Simulation summary

We ran HISS on Sc2AgAuAl2 [P3, trigonal] and found that its cell volume is 332.6 Å³ and its number of atoms in the cell is 18. When AlGaMgO4 [R3m, rhombohedral] is calculated with MACE-MPA-0 (machine-learned potential), the cell volume (hexagonal axes) is 223.4 Å³ and the number of atoms in the cell is 21. We ran r²SCAN+rVV10 on CaSn4Se5 [Immm, orthorhombic] and found that its cell volume (Z = 2) is 537.0 Å³. We ran DFT (r2SCAN) on LaGdCu2O2Se2 [P4mm] and found that its cell volume (Z = 1) is 139.4 Å³. When UAu4Al4 [I4/mmm] is calculated with DFT (r2SCAN), the cell volume is 333.9 Å³ and the number of formula units Z is 2. When lutetium tantalate [P2/c, monoclinic] is calculated with DFT (r2SCAN), the cell volume is 142.7 Å³ and the number of atoms in the cell is 12. When Ni2O(OH)2 [R-3m, rhombohedral] is calculated with HSE06+D3, the cell volume (hexagonal axes) is 164.4 Å³, the number of formula units Z is 3 and the volume per atom is 7.830 Å³. We ran DFT (r2SCAN) on monoclinic copper germanium sulfide and found that its cell volume (Z = 4) is 438.5 Å³. When GaAl3N2As2 [Cm] is calculated with PET-MAD-S 1.6 (machine-learned potential), the cell volume is 252.1 Å³ and the number of atoms in the cell is 16. We ran DFT (PBEsol) on Mg2BeO3 [Cc, monoclinic] and found that its cell volume is 239.9 Å³ and its number of formula units Z is 4. We ran rVV10 on Sn2Pt2S3Se5 [Pm, monoclinic] and found that its cell volume is 282.7 Å³ and its number of formula units Z is 1. We ran DFT (r2SCAN) on ZrHS [P-6m2, hexagonal] and found that its cell volume (3 atoms) is 38.49 Å³ and its volume per atom is 12.83 Å³. We ran DFT (r2SCAN) on tungsten trisulfide [Pm-3m, cubic] and found that its cell volume is 101.3 Å³, its number of atoms in the cell is 4 and its volume per atom is 25.32 Å³. When half-Heusler ZrIrAs is calculated with hybrid DFT (HSE06), the cell volume (Z = 4) is 226.7 Å³. We ran DFT (PBE) on hafnium tetrafluoride [Pnma, orthorhombic] and found that its cell volume is 260.2 Å³, its number of formula units Z is 4 and its volume per atom is 13.01 Å³. When LiHgB3O6 [C2/m, monoclinic] is calculated with hybrid DFT (HSE06), the cell volume is 636.7 Å³, the number of formula units Z is 4 and the volume per atom is 14.47 Å³. We ran r²SCAN+U on La15Cu16ScO48 [R3, rhombohedral] and found that its cell volume (hexagonal axes, 240 atoms) is 2758 Å³. When Ru2CoNiSi8 [Cm] is calculated with PET-OMat-S (machine-learned potential), the cell volume (24 atoms) is 333.2 Å³. When Cs2Ac2PuO6 [C2/m, monoclinic] is calculated with r²SCAN+U, the cell volume is 516.3 Å³ and the number of formula units Z is 2. We ran DFT (r2SCAN) on MnScBiFeO6 [R3, rhombohedral] and found that its cell volume (hexagonal axes) is 336.6 Å³ and its number of atoms in the cell is 30. When Mg3Y6Al2In [Immm, orthorhombic] is calculated with PET-OMat-S (machine-learned potential), the cell volume is 611.4 Å³ and the number of atoms in the cell is 24. We ran DFT (PBE) on Ni4SiGe3 [Pm] and found that its cell volume is 107.8 Å³ and its number of formula units Z is 1. We ran GFN1-xTB (tight binding) on Ga4AlP4As [Cm, monoclinic] and found that its cell volume is 448.5 Å³ and its number of atoms in the cell is 20. We ran DFT (r2SCAN) on Zr2BS MAX phase and found that its cell volume (8 atoms) is 132.3 Å³. We ran DFT (PBE) on Ga3AlN2As2 [Cm, monoclinic] and found that its cell volume is 273.5 Å³ and its number of formula units Z is 2. We ran MEAM (force field) on FeNi7 [Fm-3m] and found that its cell volume (32 atoms) is 354.9 Å³. When Si4C [Cm] is calculated with GFN1-xTB (tight binding), the cell volume is 348.3 Å³, the number of formula units Z is 4 and the volume per atom is 17.41 Å³. When Sr2Ga3Al [P-6m2, hexagonal] is calculated with DFT (PBEsol), the cell volume is 153.0 Å³ and the number of formula units Z is 1. When Mg4S2SeTe [P2/m] is calculated with DFT (PBEsol), the cell volume is 161.0 Å³ and the number of formula units Z is 1. We ran hybrid DFT (HSE06) on Sr2Pt(OH)8 [P2_1/c, monoclinic] and found that its cell volume is 366.3 Å³ and its number of atoms in the cell is 38. We ran DFT (r2SCAN) on MnPd5Hg2 [C2/m, monoclinic] and found that its cell volume (32 atoms) is 519.4 Å³ and its volume per atom is 16.23 Å³. We ran DFT (r2SCAN) on MgRh2Se4 [Fd-3m, cubic] and found that its cell volume (56 atoms) is 1198 Å³.